DFT results

* TaPt2Ni (I4/mmm): HISS+SOC conventional cell volume (8 atoms) 113.5 Å³, volume per atom 14.19 Å³
* In3GaAl2P6 (P3m1): GFN1-xTB (tight binding) unit cell volume (12 atoms) 288.4 Å³, volume per atom 24.03 Å³
* BaCa4Zn (No. 123): r2SCAN cell volume V 237.4 Å³, number of formula units Z 1
* Se5Ta2 (No. 11): r²SCAN+rVV10 unit cell volume (Z = 8) 1287 Å³
* OsSc5Zn4 (No. 123): r2SCAN unit cell volume 180.8 Å³, number of formula units Z 1
* Fe4GaV (No. 12): r2SCAN conventional cell volume 147.5 Å³, number of atoms in the cell 12
* Li6NaO20RbSi8 (No. 12): r²SCAN+rVV10 volume of the unit cell (72 atoms) 900.7 Å³
* chalcopyrite zinc tin diarsenide (No. 122): HSE06+D3 unit cell volume 390.9 Å³, number of atoms in the cell 16
* O8Si3Sn (No. 81): PBE unit-cell volume 200.3 Å³, number of formula units Z 1
* anhydrous magnesium sulfate (No. 82): r2SCAN cell volume V 204.7 Å³, number of formula units Z 2
* carbon ditelluride (No. 64): HSE06+D3 volume of the conventional unit cell (12 atoms) 448.5 Å³
* CoIrO6Pt2 (No. 65): PBE+U cell volume 229.8 Å³, number of atoms in the cell 20